compound	space group	theory	result
Mg6PdTe35O78	P1	r2SCAN	unit cell volume (120 atoms) 1721 Å³
TiV6W5	Immm	r2SCAN	unit cell volume 348.2 Å³; number of atoms in the cell 24; volume per atom 14.51 Å³